Simulation summary

Q: What does r2SCAN with HSE06 band edges give for substitutional lithium on the beryllium site in MgBe2S3 [Cc, monoclinic] (lattice site 4a (0.5 0.24 0.99), growth environment most favourable for its incorporation) (remark: further charges may be stable)?
A: The formation energy in the +1 charge state with the Fermi level at the valence band maximum is 1.29 eV, the formation energy in the 0 charge state with the Fermi level at the valence band maximum is 1.12 eV and the formation energy in the -1 charge state with the Fermi level at the valence band maximum is 2.04 eV.

Task: estimate the DFT-r2SCAN result for MnCoAl [I4mm].
Answer: volume per atom 12.9 Å3/atom